With r2SCAN+rVV10, we obtain for a Mo(111) contact to ML SnS (remark: the sheet didn't stay whole) an unrelaxed work of adhesion of 3.598 J/m2, an interfacial separation d_int of 1.442 Å, a contact work function of 4.089 eV and a vacuum level shift on adding the 2D layer of -0.199 eV. With r²SCAN, we obtain for SrMn2Pt3 in P6/mmm a magnetization M of 0.00 μ_B/atom. Calculations on Sc2TaNbGe2(001) surface in P-4m2 (t_film = 22.1 Å) with vdW-DF-C09 yield a D(E) averaged from about 0.2 eV below to about 0.2 eV above E_F of 0.890 states/eV per atom. With r²SCAN, we obtain for Y2NiSn3 in Cm an Y 4d orbital occupancy per atom of 2.2, a band center ε_4d − E_F of occupied Y states of -2.13 eV, a Ni 3d orbital occupancy per atom of 8.9, a band center ε_3d − E_F of occupied Ni states of -1.87 eV, a Sn 5s orbital occupancy per atom of 1.4 and a band center ε_5s − E_F of occupied Sn states of -7.70 eV. Calculations on Ti6InAl in P-6m2 with r²SCAN yield a V_zz(In) of 2.31 ×10²¹ V/m², a η_Q(In) of 0.00, a magnitude of e²qQ/h at the In site of 43.2 MHz, a highest In NQR frequency of 7.20 MHz, a V_zz(Al) of 0.11 ×10²¹ V/m² and a η_Q(Al) of 0.00. With r²SCAN, we obtain for Hf3Co2Au in P4/mmm a K_0 of 152 GPa. With r²SCAN, we obtain for CaMgAuGa in Amm2 a wavelength of the dip in R(λ) of 620 nm and a reflectance at the dip minimum of 52 %. Calculations on MoV3O8 in P2/m with HSE03 yield a largest atomic spin magnetic moment of 1.321 μB. With r2SCAN shifted to the HSE06 gap, we obtain for MgZn2P2 in P-3m1 a calculated absorption onset relative to the band gap of 1.50 eV, a direct absorption edge (α = 10 μm⁻¹) of 2.86 eV, an optical absorption coefficient for vertical transitions at a wavelength of 589 nm of 0.00 per μm and an ideal PCE at 0.5 μm absorber thickness (direct transitions only) of 3.4 %. Calculations on a random alloy of La0.25Gd1.75CuO4 in I4/mmm with r²SCAN yield a mixing energy of 1.5 meV atom⁻¹, an alloy interaction parameter of 0.049 eV per shared site, a net spin magnetization of 0.00 μ_B/atom, a density ρ of 7.95 g/cm^3 and a deviation from Vegard's law, (V − V_Vegard)/V_Vegard of 0.8 %. Calculations on Re2TcI9 in P2_1/m with r2SCAN+rVV10 yield a density ρ of 6.12 g/cm^3, an energy above the convex hull of competing phases of 26 meV atom⁻¹ and a cohesive energy E_c of 3.08 eV/atom. With r2SCAN+rVV10, we obtain for K4CdAs2 in R-3m a G of 8.0 GPa, a modulus of elasticity of 20.7 GPa, a Poisson's ratio of 0.30, a density ρ of 2.64 g/cm^3, an incompressibility K of 16.9 GPa and a universal anisotropy factor A_U of 1.3. With r2SCAN+rVV10, we obtain for Cs3CeHo2Te6 in C2/m an electron band mass of 4.30 m₀. Calculations on MnCrB4 in P6/mmm (2 + 2 superlattice) with LDA (remark: doubtful) yield an atomic volume of 7.1 Å^3/atom. Calculations on orthorhombic perovskite CaTiO3 with r²SCAN (remark: no self-trapped carrier was found) yield an energy gain on self-trapping of an excess electron of 0.00 eV and a small electron polaron binding energy on a metal or metalloid site of 0.00 eV. Calculations on PdCuGa6 in C2/m with r²SCAN yield a reflectivity (450 nm) of 73 %, a reflectivity (550 nm) of 70 %, a reflectivity (633 nm) of 69 % and a reflectivity (650 nm) of 69 %. Calculations on Y2NiRh4B4 in Fmmm with r²SCAN yield a magnetization M of 0.00 μ_B/atom. Calculations on Be on 6H-SiC(0001) with r2SCAN with HSE06 band edges (remark: this method failed its lab check) yield a φ_Bn of 0.36 eV and a φ_Bp of 2.55 eV. Calculations on Tl2ZrCl5F in I4mm with r2SCAN+rVV10 yield an E_hull of 41 meV atom⁻¹, a cohesive energy E_c of 4.04 eV/atom, a density ρ of 4.92 g/cm^3 and a DFT+SOC formation energy of -1.986 eV/atom. Calculations on the (11-20) surface of TiSnCl6 in R-3 with r2SCAN+rVV10 yield a surface formation energy of 0.23 J/m2. Calculations on Co3IrPt8 in C2/m with MACE-MPA-0 (machine-learned potential) yield a K_0 of 259 GPa. With HSE06, we obtain for Mo3Te2Se2S2 in P3m1 a calculated band gap of 0.00 eV. Calculations on ThOs2B2 in Fddd with r²SCAN (remark: metallic, and in good metals electrons carry most of the heat) yield a Pugh ratio (K/G) of 3.62, a v_l of 4.69 km s⁻¹, a speed of sound (transverse waves) of 2.11 km s⁻¹, a Debye velocity of 2.38 km s⁻¹, a Debye temperature (Θ_D) of 286 K and a minimum phonon thermal conductivity of 0.81 W m-1 K-1. Calculations on Sb2S3 in C2/m with r2SCAN+rVV10 yield a Pugh ratio (K/G) of 1.96, a v_l of 2.51 km s⁻¹, a speed of sound (transverse waves) of 1.39 km s⁻¹, a Debye velocity of 1.54 km s⁻¹, a Debye temperature (Θ_D) of 150 K and a minimum phonon thermal conductivity of 0.31 W m-1 K-1. In experiments on Sb2S3 (phase not stated), the Debye temperature is 310 K (80 K).